Calculated properties

Q: What does PBEsol give for Rh3Cu3Ni2 [Amm2]?
A: The volume of the unit cell (Z = 2) is 192.9 Å³.

Q: What does r²SCAN give for Ge1 Se4 Sn2 [C2/m]?
A: The unit cell volume (Z = 2) is 365.2 Å³ and the volume per atom is 26.08 Å³.

Task: estimate the PBEsol result for Cd3 Hg1 Ti4 [I4/mmm].
Answer: volume of the unit cell 286.5 Å³, number of formula units Z 2 and volume per atom 17.91 Å³

Q: What does r²SCAN give for Mg4 Pd1 Pt15 [P4/mmm]?
A: The conventional cell volume (20 atoms) is 303.0 Å³ and the volume per atom is 15.15 Å³.

Task: estimate the PBEsol result for C6 Cu3 Fe1 N6 [P$\bar{3}$1m] (remark: doubtful).
Answer: unit cell volume 249.8 Å³ and number of atoms in the cell 16

Q: What does RPBE give for CsCl-type thallium iodide?
A: The unit-cell volume is 87.82 Å³ and the number of formula units Z is 1.

Q: What does r²SCAN give for O6 Sb1 Sc1 Zn2 [R3]?
A: The unit-cell volume (hexagonal axes) is 333.3 Å³ and the number of formula units Z is 3.

Task: estimate the PBEsol result for Al2 Co1 Ir2 Ti2 V1 [I222].
Answer: cell volume (32 atoms) 435.4 Å³